Calculations on a Be vacancy defect in BeGeP2 (space group I-42d) with r2SCAN with HSE06 band edges (remark: further charges may be stable) yield a 0–0 transition energy for hole capture starting from charge state -2 of 0.95 eV, a relaxation energy E_rel (hole capture, initial charge -2) of 0.11 eV, an average vibrational quantum for hole capture by a center of charge -2 of 38 meV, a lower limit on the Huang–Rhys factor for hole capture by a center of charge -2 of 2.9, a classical NMP hole-capture barrier (initial charge state -2) of 1.60 eV and an emission maximum assuming radiative hole capture by a center of charge -2 of 0.84 eV. Calculations on KFeAs2O7 (space group P-1) with r2SCAN+U yield a hole effective mass mh* at 11° from the b* axis of 14 m₀, a hole effective mass mh* at 17° from the (001) normal of 16 m₀ and a hole effective mass at 16° from the a axis of 35 m₀.